## MnLuCsO$_3$ (Cmcm)
r²SCAN+U shifted to the HSE06 gap results
optical absorption edge at 1 μm⁻¹ (direct transitions only): 3.42 eV
calculated energy difference ΔE (absorption onset minus band gap): 0.46 eV
optical absorption edge at 10 μm⁻¹ (direct transitions only): 5.12 eV
coefficient of direct absorption for 589 nm light: 0.00 per μm
photovoltaic efficiency limit of a 0.5 μm film from direct optical transitions: 1.5 %

## Ga$_3$Er (Pm$\bar{3}$m)
r²SCAN results
DOS at the Fermi level: 0.42 per eV per atom

## Fe17O18 (P-1)
HSE results
maximum absolute site-projected moment within Fe spheres: 3.96 μB
maximum absolute site-projected moment within O spheres: 0.14 μB

## Al$_2$ZnV (I$\bar{4}$m2)
r²SCAN results
V/N: 14.3 A^3/atom